Calculated properties

Q: What does DFT-r2SCAN give for tetragonal ZrRuAl2 in P4/mmm?
A: The shear elastic modulus is 90.5 GPa, the modulus of elasticity in tension is 225 GPa, the transverse contraction ratio is 0.24, the density is 6.31 g/cm3, the bulk modulus −V(∂P/∂V) is 146 GPa and the universal elastic anisotropy (AU) is 0.15.

Task: estimate the DFT-r2SCAN result for Na3RuO4 in C2/m.
Answer: shear elastic modulus 48.7 GPa, modulus of elasticity in tension 120 GPa, transverse contraction ratio 0.23, density 4.17 g/cm3, bulk modulus −V(∂P/∂V) 75.1 GPa and universal elastic anisotropy (AU) 0.16

Q: What does r2SCAN+U give for rhombohedral NiSn(BO3)2 in R-3?
A: The shear elastic modulus is 92.3 GPa, the modulus of elasticity in tension is 236 GPa, the transverse contraction ratio is 0.28, the density is 5.17 g/cm3, the bulk modulus −V(∂P/∂V) is 170 GPa and the universal elastic anisotropy (AU) is 0.68.

Q: What does DFT-r2SCAN give for triclinic Li2Hg2O2(O2) in P-1?
A: The shear elastic modulus is 20 GPa and the modulus of elasticity in tension is 54 GPa.